Calculated properties

| Crystal | Space group | Theory | Result |
|---|---|---|---|
| CuGeBi₂ | I4̄2d | MACE-MPA-0 (machine-learned potential) | volume of the conventional unit cell 486.0 Å³; number of formula units Z 4 |
| NiTe | I4/m | GGA-PBEsol | volume of the conventional unit cell (Z = 8) 309.9 Å³ |
| ordered Mg₀.₅Zn₀.₅Se | I4̄2d | SCAN+rVV10 | volume of the conventional unit cell (16 atoms) 385.4 Å³ |
| Dy₄Se₇ | Pban | r2SCAN meta-GGA | volume of the conventional unit cell (22 atoms) 525.8 Å³ |
| Hf₃Ta₂GaC₂ | Cm | GGA-PBEsol | volume of the conventional unit cell 251.0 Å³; number of formula units Z 2 |
| W₂IrPt | Pmm2 | r2SCAN meta-GGA | volume of the conventional unit cell 60.14 Å³; number of atoms in the cell 4 |
| KLiTlP | R3m | HSE06 hybrid DFT | volume of the conventional unit cell (hexagonal axes, 12 atoms) 323.2 Å³ |
| Sr3CrN3 | P63/m | GGA-PBE | volume of the conventional unit cell (14 atoms) 278.7 Å³ |